Simulation summary

Q: What does DFT-LDA give for PuGa in No. 65?
A: The E<sub>form</sub> is -0.44 eV per atom.

Task: estimate the r2SCAN meta-GGA result for Pt<sub>6</sub>Cu<sub>5</sub>Au in No. 71.
Answer: E<sub>form</sub> -0.11 eV per atom

Task: estimate the r2SCAN+rVV10 result for NaHg2Cl5 in P1.
Answer: E<sub>form</sub> -1.11 eV per atom

Q: What does DFT-LDA give for MgZnSeS in No. 9 (remark: doubtful: it includes the strain energy of another functional's geometry)?
A: The E<sub>form</sub> is -1.06 eV per atom.

Q: What does r2SCAN meta-GGA give for CaRhSbO<sub>6</sub> in No. 163?
A: The E<sub>form</sub> is -1.66 eV per atom.

Q: What does HSE06 hybrid DFT give for K<sub>2</sub>NaInP<sub>2</sub> in No. 72?
A: The E<sub>form</sub> is -0.50 eV per atom.

Q: What does r2SCAN+U+rVV10 give for KTiI<sub>3</sub> in No. 1?
A: The E<sub>form</sub> is -1.27 eV per atom.

Q: What does DFT-LDA give for WRe<sub>2</sub>S<sub>5</sub>Te in No. 8?
A: The E<sub>form</sub> is -0.57 eV per atom.

Task: estimate the PET-OMat-S (machine-learned potential) result for HfScSi in Ima2.
Answer: E<sub>form</sub> -0.61 eV per atom

Task: estimate the r2SCAN meta-GGA result for ScTiCoRh in No. 99.
Answer: E<sub>form</sub> -0.67 eV per atom

Task: estimate the MACE-MPA-0 (machine-learned potential) result for CoNiSn in P-62m.
Answer: E<sub>form</sub> 0.10 eV per atom

Q: What does r2SCAN meta-GGA give for CoPdSn<sub>4</sub> in No. 123?
A: The E<sub>form</sub> is -0.14 eV per atom.